DFT results

crystal, symmetry, case, method, vacancy-induced change in total magnetic moment [μB]
Ca3CdS4, C2/m, neutral Cd vacancy, r²SCAN+rVV10, 0.00
Ac₈(AsO₃)₇(AsO₄), Pm, neutral V_O, r2SCAN, 0.00